Calculated properties

Calculations on RbAc<sub>2</sub>AgS<sub>4</sub> (Cmcm, orthorhombic) with r2SCAN+rVV10 yield a theoretical band gap of 2.1 eV.
With HSE06 hybrid DFT, we obtain for ZrOSe (P4/nmm, tetragonal) (on the lattice of ZrOS) a theoretical band gap of 0.9 eV.